Calculated properties

DD-RSH-CAM predicts that O vacancy in Ag2GaAlO4 in P-3m1 (site 2d at 1/3 2/3 0.08) (remark: further charges may be stable) has a double donor level (2+/1+) above Ev of 1.50 eV, a double donor level (2+/1+) below Ec of 1.58 eV, a donor level (1+/0) above Ev of 1.97 eV and a donor level (1+/0) below Ec of 1.10 eV.
r²SCAN+rVV10 with HSE06 band edges predicts that a Sn-for-Sb substitution in AgBa₂Sb in Fm3̄m has an acceptor level (0/1-) above Ev of 0.00 eV and an acceptor level (0/1-) below Ec of 0.47 eV.
DFT-HSE06 predicts that a Cl-for-O substitution in gamma-BIBO (Wyckoff position 4e at (0.23, 0.58, 0.94)) (remark: further charges may be stable) has a donor level (1+/0) above Ev of 4.32 eV and a donor level (1+/0) below Ec of 0.61 eV.
r²SCAN with HSE06 band edges gives Co on Mg's site in Mg3BiN in Pm-3m a donor level (1+/0) above Ev of 0.03 eV, a donor level (1+/0) below Ec of 1.23 eV, an acceptor level (0/1-) above Ev of 0.84 eV and an acceptor level (0/1-) below Ec of 0.42 eV.
r²SCAN with HSE06 band edges gives an Al-for-Be substitution in Be₂Si₂AsP₃ in C2 a donor level (1+/0) above Ev of 1.63 eV and a donor level (1+/0) below Ec of 0.05 eV.
DFT-HSE06 predicts that a Ti-for-Zr substitution in Zr–Si–O glass (16.7 at.% Zr, 16.7 at.% Si and 66.7 at.% O) (mean across sites) (remark: this method failed its lab check; a learned potential made the glass; the carrier often lies away from the defect) has a double acceptor level (1-/2-) above Ev of 5.31 eV and a double acceptor level (1-/2-) below Ec of 0.26 eV.
DFT-HSE06 predicts that the Mo self-interstitial in scheelite-type strontium molybdate(VI) has a transition level (5+/4+) above Ev of 0.56 eV, a transition level (5+/4+) below Ec of 4.69 eV, a transition level (4+/3+) above Ev of 1.04 eV, a transition level (4+/3+) below Ec of 4.20 eV, a triple donor level (3+/2+) above Ev of 2.25 eV and a triple donor level (3+/2+) below Ec of 2.99 eV.
DFT-HSE06 gives Mo on W's site in amorphous WO3 (mean over sites) (remark: this method failed its lab check; a learned potential made the glass) a donor level (1+/0) above Ev of 0.88 eV, a donor level (1+/0) below Ec of 2.89 eV, an acceptor level (0/1-) above Ev of 3.26 eV, an acceptor level (0/1-) below Ec of 0.51 eV, a double acceptor level (1-/2-) above Ev of 3.58 eV and a double acceptor level (1-/2-) below Ec of 0.19 eV.
r²SCAN+rVV10 with HSE06 band edges gives the Al self-interstitial in AlAuTe₂ in Ibam (remark: further charges may be stable) a triple donor level (3+/2+) above Ev of 0.11 eV, a triple donor level (3+/2+) below Ec of 1.29 eV, a double donor level (2+/1+) above Ev of 0.52 eV, a double donor level (2+/1+) below Ec of 0.88 eV, a donor level (1+/0) above Ev of 1.37 eV and a donor level (1+/0) below Ec of 0.04 eV.
r²SCAN with HSE06 band edges predicts that a Pm-for-Ca substitution in dolomite calcium magnesium dicarbonate in R3̄ (remark: 4f levels left out) has a triple acceptor level (2-/3-) above Ev of 6.92 eV and a triple acceptor level (2-/3-) below Ec of 0.29 eV.
DFT-HSE06 gives the O self-interstitial in SrV₂O₆ (strontium metavanadate) in C2/m (remark: The perfect crystal gains by a distortion that a defect or a carrier set off in another calculation, so it is probably unstable at 0 K, and these numbers are for the undistorted form) a donor level (1+/0) above Ev of 1.61 eV, a donor level (1+/0) below Ec of 2.38 eV, a transition level (0/2-) above Ev of 2.87 eV and a transition level (0/2-) below Ec of 1.13 eV.
r²SCAN with HSE06 band edges predicts that the Pd self-interstitial in PdCdF₆ in R3̄ (remark: further charges may be stable) has a double donor level (2+/1+) above Ev of 2.07 eV and a double donor level (2+/1+) below Ec of 2.01 eV.
DFT-HSE06 predicts that a H interstitial defect in CuY₃GeSe₇ in P6₃ has a transition level (1+/1-) above Ev of 1.12 eV and a transition level (1+/1-) below Ec of 0.94 eV.
DFT-HSE06 gives La on Hf's site next to Ti on Hf's site in HfSiO4 in I41/amd a double acceptor level (1-/2-) above Ev of 4.10 eV, a double acceptor level (1-/2-) below Ec of 3.14 eV, a triple acceptor level (2-/3-) above Ev of 6.62 eV and a triple acceptor level (2-/3-) below Ec of 0.62 eV.
r²SCAN with HSE06 band edges predicts that a Ge-on-Hf antisite in HfGe₂O₆ in C2/c has a donor level (1+/0) above Ev of 1.07 eV, a donor level (1+/0) below Ec of 4.89 eV, a transition level (0/2-) above Ev of 4.92 eV and a transition level (0/2-) below Ec of 1.05 eV.
DFT-HSE06 gives S on N's site in Y2(CN2)3 in C2/m (site 4i at 0.01 0 0.24) a transition level (1+/1-) above Ev of 2.50 eV and a transition level (1+/1-) below Ec of 1.07 eV.
DFT-HSE06 predicts that a Zn vacancy defect in ZnCd₄Se₅ in R3m has a transition level (2+/0) above Ev of 0.41 eV, a transition level (2+/0) below Ec of 1.16 eV, a transition level (0/2-) above Ev of 0.79 eV and a transition level (0/2-) below Ec of 0.78 eV.
DFT-HSE06 predicts that a Zr-on-Sr antisite in TiZr₃Sr₄O₁₂ in P1̄ (2i Wyckoff site with reduced coordinates (0.5, 0.98, 0.74)) (remark: further charges may be stable) has a double donor level (2+/1+) above Ev of 3.87 eV and a double donor level (2+/1+) below Ec of 0.36 eV.
DFT-HSE06 predicts that a Co-for-Mg substitution in Cd₃MgTe₄ in P4̄3m has an acceptor level (0/1-) above Ev of 1.86 eV and an acceptor level (0/1-) below Ec of 0.13 eV.
r²SCAN with HSE06 band edges predicts that interstitial O in La2WO6 in Pmn21 (remark: further charges may be stable) has a donor level (1+/0) above Ev of 1.40 eV and a donor level (1+/0) below Ec of 2.94 eV.
DFT-HSE06 predicts that F on S's site in CdSbS2Cl in Pnma (site 4c at 0.05 0.25 0.61) has a transition level (1+/1-) above Ev of 1.92 eV and a transition level (1+/1-) below Ec of 0.49 eV.
DFT-r2SCAN predicts that W on In's site next to interstitial H in bixbyite In2O3 in Ia-3 has a transition level (4+/3+) above Ev of 1.74 eV.
r²SCAN with HSE06 band edges gives a Cl-for-O substitution in ilmenite-type zinc metatitanate (remark: further charges may be stable) a donor level (1+/0) above Ev of 3.85 eV and a donor level (1+/0) below Ec of 0.92 eV.
DFT-r2SCAN gives a Ti interstitial defect in Al–N glass (50 at.% Al and 50 at.% N) (mean across sites) (remark: the same calculation in HSE06 failed its lab check in oxides; a learned potential made the glass) a triple donor level (3+/2+) above Ev of 0.86 eV, a double donor level (2+/1+) above Ev of 1.69 eV, a donor level (1+/0) above Ev of 2.10 eV and a transition level (2+/0) above Ev of 1.90 eV.